wurtzite indium nitride
functional: RPBE
unit cell volume (Z = 2): 66.88 Å³

Re6Co6Be (R-3m)
functional: DFT-r2SCAN
unit-cell volume (hexagonal axes, Z = 3): 473.5 Å³

TiW (Cmmm)
functional: EAM (force field)
cell volume: 67.16 Å³
number of formula units Z: 2

TaV3 (Fm-3m)
functional: DFT-r2SCAN
volume of the conventional unit cell: 232.3 Å³
number of formula units Z: 4

HgZnTe2 (C2/m)
functional: PET-OMAD-S+D3(BJ) (machine-learned potential)
unit cell volume: 443.3 Å³
number of formula units Z: 4
volume per atom: 27.71 Å³

AlAgSTe (Pmm2)
functional: PET-OMat-S+D3(BJ) (machine-learned potential)
volume of the conventional unit cell: 92.47 Å³
number of atoms in the cell: 4
volume per atom: 23.12 Å³

Na3TaO4 (sodium orthotantalate) (C2/m)
functional: DFT-r2SCAN
unit cell volume (Z = 8): 775.7 Å³
volume per atom: 12.12 Å³

ThTe3 (thorium tritelluride) (P21/m)
functional: r2SCAN+rVV10
conventional cell volume: 285.7 Å³
number of atoms in the cell: 8

ScCu3Ag2 (R3m)
functional: DFT-PBEsol
unit cell volume (hexagonal axes): 264.0 Å³
number of formula units Z: 3

WMo2Si2C5 (P3m1)
functional: DFT-PBEsol
volume of the unit cell (10 atoms): 116.6 Å³

SrGa4 (I4/mmm)
functional: SevenNet-0 (machine-learned potential)
cell volume V (10 atoms): 218.8 Å³

Zr7C6 (C2/m)
functional: DFT-r2SCAN
unit cell volume: 367.9 Å³
number of formula units Z: 2
volume per atom: 14.15 Å³